[r2SCAN + spin-orbit coupling] KTl3Br6 (P21/c): spin-splitting energy ΔE (VB) = 0.00 meV, spin-splitting parameter α of the valence band = 0.00 eV Å, spin splitting of the conduction band = 0.00 meV, spin-splitting parameter α of the conduction band = 0.00 eV Å